Computed values

K2Nd2IrO7 in R-3c, at 300 K; r2SCAN meta-GGA; 50% quantile of the κ_L-weighted phonon frequency distribution for a 100 nm grain size: 53 cm^-1; 90% quantile of the κ_L-weighted phonon frequency distribution for a 100 nm grain size: 150 cm^-1
RuAsP in Pmn2_1, no. 31, temp. 300 K; r2SCAN meta-GGA; 50% quantile of the κ_L-weighted phonon frequency distribution for a 100 nm grain size: 134 cm^-1; 90% quantile of the κ_L-weighted phonon frequency distribution for a 100 nm grain size: 232 cm^-1
CaCl2-type CaBr2 in Pnnm, no. 58, temp. 300 K; r2SCAN+rVV10; 50% quantile of the κ_L-weighted phonon frequency distribution for a 100 nm grain size: 55 cm^-1; 90% quantile of the κ_L-weighted phonon frequency distribution for a 100 nm grain size: 136 cm^-1
La3GaO6 (lanthanum gallium oxide) in Cmc2_1, no. 36, temp. 600 K; r2SCAN meta-GGA; 50% quantile of the κ_L-weighted phonon frequency distribution for a 100 nm grain size: 52 cm^-1; 90% quantile of the κ_L-weighted phonon frequency distribution for a 100 nm grain size: 181 cm^-1
MgAl2Se2S2 in R-3m, no. 166, temp. 600 K; r2SCAN+rVV10; 50% quantile of the κ_L-weighted phonon frequency distribution for a 100 nm grain size: 86 cm^-1; 90% quantile of the κ_L-weighted phonon frequency distribution for a 100 nm grain size: 140 cm^-1
FeP3O11 in C2/c, no. 15, temp. 600 K; r2SCAN+U; 50% quantile of the κ_L-weighted phonon frequency distribution for a 100 nm grain size: 56 cm^-1; 90% quantile of the κ_L-weighted phonon frequency distribution for a 100 nm grain size: 244 cm^-1
TeSe3O in P1, no. 1, temp. 300 K; r2SCAN+rVV10; 50% quantile of the κ_L-weighted phonon frequency distribution for a 100 nm grain size: 26 cm^-1; 90% quantile of the κ_L-weighted phonon frequency distribution for a 100 nm grain size: 95 cm^-1
ZnGa2Se2S2 in C2, no. 5, temp. 600 K; r2SCAN meta-GGA; 50% quantile of the κ_L-weighted phonon frequency distribution for a 100 nm grain size: 53 cm^-1; 90% quantile of the κ_L-weighted phonon frequency distribution for a 100 nm grain size: 96 cm^-1
FeInF6 (iron indium fluoride) in P-31c, no. 163, temp. 600 K; r2SCAN+U; 50% quantile of the κ_L-weighted phonon frequency distribution for a 100 nm grain size: 57 cm^-1; 90% quantile of the κ_L-weighted phonon frequency distribution for a 100 nm grain size: 220 cm^-1
BiCu2O2(AsO4) in Pnma, at 600 K; r2SCAN meta-GGA; 50% quantile of the κ_L-weighted phonon frequency distribution for a 100 nm grain size: 68 cm^-1; 90% quantile of the κ_L-weighted phonon frequency distribution for a 100 nm grain size: 416 cm^-1
Y4N2Te2S in C2/m, no. 12, temp. 300 K; r2SCAN meta-GGA; 50% quantile of the κ_L-weighted phonon frequency distribution for a 100 nm grain size: 73 cm^-1; 90% quantile of the κ_L-weighted phonon frequency distribution for a 100 nm grain size: 185 cm^-1
KPrSiSe4 in P21, at 300 K; r2SCAN+rVV10; 50% quantile of the κ_L-weighted phonon frequency distribution for a 100 nm grain size: 31 cm^-1; 90% quantile of the κ_L-weighted phonon frequency distribution for a 100 nm grain size: 135 cm^-1